Simulation summary

K3CdB5O10 in P2_1/c, No. 14 was studied in vdW-DF3-opt2, where its cell volume V (76 atoms) equals 1018 Å³ and its volume per atom equals 13.40 Å³. Within PBEsol+D3(BJ), kesterite Cu2HgSnSe4 is found to have a unit cell volume of 385.1 Å³ and a number of atoms in the cell of 16. Ca2BN2Br in R-3m was studied in HSE06, where its conventional cell volume (hexagonal axes) equals 336.1 Å³ and its number of atoms in the cell equals 18. InSb3F18 in P-3c1, No. 165 was studied in r²SCAN+rVV10, where its unit cell volume (44 atoms) equals 587.0 Å³. CoIr3 in I4/mmm, No. 139 was studied in PBEsol, where its conventional cell volume (Z = 2) equals 105.6 Å³. HfZr3CN3 in Amm2 was studied in r2SCAN, where its conventional cell volume (Z = 2) equals 195.1 Å³ and its volume per atom equals 12.19 Å³. AuGaNBr in R3m was studied in r2SCAN, where its unit cell volume (hexagonal axes, Z = 3) equals 214.6 Å³. CsMgNpS3 in Cmcm, No. 63 was studied in r2SCAN, where its cell volume (Z = 4) equals 724.1 Å³.